Computed values

Task: estimate the r2SCAN+rVV10 result for SbSe2 (Cmc21).
Answer: magnetization M 0.00 Bohr magnetons per atom

Q: What does r2SCAN meta-GGA give for LaB5O9 (P21/c)?
A: The O 2p orbital occupancy per atom is 4.9 and the centre of gravity of the occupied O 2p states with respect to the top of the valence band is -3.04 eV.

Task: estimate the r2SCAN meta-GGA result for AlN(000-1) contacted by LaPd3.
Answer: specific interfacial energy 1.70 J/m²

Q: What does r2SCAN meta-GGA give for Ba7Ti2Nb4O21 (R-3m)?
A: The hole effective mass in the ab plane is 3.2 m₀ and the c-axis hole mass mh,c is 14 m₀.

Q: What does r2SCAN meta-GGA give for MgScHf2N4 (Imma)?
A: The heat of formation is -1.89 eV per atom.

Q: What does r2SCAN meta-GGA give for Ca2CuO2F2 (I4/mmm) (600 K)?
A: The median mean free path of heat-carrying phonons is 4.2 nm, the median velocity of the phonons responsible for heat conduction is 3.9 km s⁻¹ and the median relaxation time τ of the heat carriers is 1.1 ps.

Q: What does HSE06 hybrid DFT give for Fr2PuF6 (P-3m1)?
A: The computed direct band gap is 3.98 eV.

Task: estimate the r2SCAN meta-GGA result for ZnIn4P4O (R3m).
Answer: V/N 23.3 A^3/atom

Task: estimate the r2SCAN meta-GGA result for Sr3Co2Ga3 (C2/m).
Answer: ħω_p 2.90 eV, rms band velocity at the Fermi level 3.58 ×10⁵ m/s, product of resistivity and mean free path 23.6 ×10⁻¹⁶ Ω m², minimum plasma frequency 1.97 eV, maximum Drude plasma frequency 3.98 eV and resistivity × MFP along the best axis 14.6 ×10⁻¹⁶ Ω m²

Task: estimate the r2SCAN meta-GGA result for NaAu(SO4)2 (P21/c).
Answer: E_hull 0.0 meV/atom, cohesive energy (E_coh) 4.05 eV per atom, volumetric mass density 4.16 g/cc and formation energy per atom including spin-orbit coupling -1.298 eV per atom

Task: estimate the the study of adsorption in HSE06 (starting from r2SCAN's structures) result for the stannite CuZn2GaSe4(0 0 1) surface (slab: large).
Answer: HSE06 adsorption energy of CO -0.10 eV

Task: estimate the r2SCAN+rVV10 result for BiInS3 (P21/m).
Answer: lattice thermal conductivity along the a axis at 300 K from the Boltzmann transport equation with r2SCAN 1.33 W m-1 K-1, BTE-calculated b-direction phonon thermal conductivity κph at 300 K in r2SCAN 2.37 W m-1 K-1, lattice thermal conductivity κL in the c direction at 300 K from the phonon BTE with the r2SCAN functional 1.54 W m-1 K-1, phonon mean free path at which the normalized cumulative κL reaches 0.5 (BTE with r2SCAN, T = 300 K) 24.0 nm, κL (avg., isotopically pure, 300 K, r2SCAN-BTE) 1.74 W m-1 K-1 and four-phonon contribution to the total scattering rate of heat-carrying phonons at 300 K (BTE, r2SCAN) 9.0 %